Computed values

Formula	Symmetry	Functional	Conventional cell volume [Å³]	Number of atoms in the cell	Volume per atom [Å³]
tetragonal InS	I4/mmm	PET-OMat-S (machine-learned potential)	182.9	8	22.86